When HfO2-Al2O3 glass (molar ratio 94.7:5.3) is calculated with r2SCAN+rVV10 (remark: a learned potential made the glass; this method failed its lab check; its conductivities tend to be low), the thermal conductivity at 300 K from Allen-Feldman theory is 0.842 W/(m·K) and the thermal diffusivity α at 300 K is 0.331 mm²/s.
When Hf0.76Al0.18La0.06O1.28N0.4 glass is calculated with r2SCAN+rVV10 (remark: a learned potential made the glass; this method failed its lab check; its conductivities tend to be low), the thermal conductivity at 300 K from Allen-Feldman theory is 0.782 W/(m·K) and the thermal diffusivity α at 300 K is 0.320 mm²/s.
We ran r2SCAN+rVV10 on Se37S35Ge28 glass (remark: a learned potential made the glass; this method failed its lab check; its conductivities tend to be low) and found that its thermal conductivity at 300 K from Allen-Feldman theory is 0.149 W/(m·K) and its thermal diffusivity α at 300 K is 0.117 mm²/s.
When HfO2-TeO2 glass (molar ratio 42:58) is calculated with r2SCAN+rVV10 (remark: a learned potential made the glass; this method failed its lab check; its conductivities tend to be low), the thermal conductivity at 300 K from Allen-Feldman theory is 0.539 W/(m·K) and the thermal diffusivity α at 300 K is 0.257 mm²/s.
We ran r2SCAN+rVV10 on Si0.56Zr0.23Sr0.16Mg0.05O0.65N0.76 glass (remark: a learned potential made the glass; this method failed its lab check; its conductivities tend to be low) and found that its thermal conductivity at 300 K from Allen-Feldman theory is 0.798 W/(m·K) and its thermal diffusivity α at 300 K is 0.388 mm²/s.
We ran r2SCAN+rVV10 on Se50Sb45Ag5 glass (remark: a learned potential made the glass; this method failed its lab check; its conductivities tend to be low) and found that its thermal conductivity at 300 K from Allen-Feldman theory is 0.169 W/(m·K) and its thermal diffusivity α at 300 K is 0.127 mm²/s.
When Se47Ge21In20P12 glass is calculated with r2SCAN+rVV10 (remark: a learned potential made the glass; this method failed its lab check; its conductivities tend to be low), the thermal conductivity at 300 K from Allen-Feldman theory is 0.207 W/(m·K) and the thermal diffusivity α at 300 K is 0.140 mm²/s.
When Ge36Se32Te32 glass is calculated with r2SCAN+rVV10 (remark: a learned potential made the glass; this method failed its lab check; its conductivities tend to be low), the thermal conductivity at 300 K from Allen-Feldman theory is 0.141 W/(m·K) and the thermal diffusivity α at 300 K is 0.113 mm²/s.
We ran r2SCAN+rVV10 on La2O3-TeO2 glass (molar ratio 29:71) (remark: a learned potential made the glass; this method failed its lab check; its conductivities tend to be low) and found that its thermal conductivity at 300 K from Allen-Feldman theory is 0.497 W/(m·K) and its thermal diffusivity α at 300 K is 0.254 mm²/s.
We ran r2SCAN+rVV10 on amorphous Ge46S54 (remark: a learned potential made the glass; this method failed its lab check; its conductivities tend to be low) and found that its thermal conductivity at 300 K from Allen-Feldman theory is 0.249 W/(m·K) and its thermal diffusivity α at 300 K is 0.161 mm²/s.
We ran r2SCAN+rVV10 on amorphous Al45Si35Ti13Ba7 oxide (remark: a learned potential made the glass; this method failed its lab check; its conductivities tend to be low) and found that its thermal conductivity at 300 K from Allen-Feldman theory is 0.903 W/(m·K) and its thermal diffusivity α at 300 K is 0.444 mm²/s.
When amorphous Ti91Bi9 oxide is calculated with r2SCAN+rVV10 (remark: a learned potential made the glass; this method failed its lab check; its conductivities tend to be low), the thermal conductivity at 300 K from Allen-Feldman theory is 1.09 W/(m·K) and the thermal diffusivity α at 300 K is 0.419 mm²/s.
When C65B26N9 glass (ρ = 2.382 g/cm³) is calculated with r2SCAN+rVV10 (remark: a learned potential made the glass; this method failed its lab check; its conductivities tend to be low), the thermal conductivity at 300 K from Allen-Feldman theory is 1.86 W/(m·K) and the thermal diffusivity α at 300 K is 0.929 mm²/s.
When SiO2-P2O5-Al2O3 glass (molar ratio 81:10.1:8.9) is calculated with r2SCAN+rVV10 (remark: a learned potential made the glass; the cells have voids; this method failed its lab check; its conductivities tend to be low), the thermal conductivity at 300 K from Allen-Feldman theory is 0.875 W/(m·K) and the thermal diffusivity α at 300 K is 0.520 mm²/s.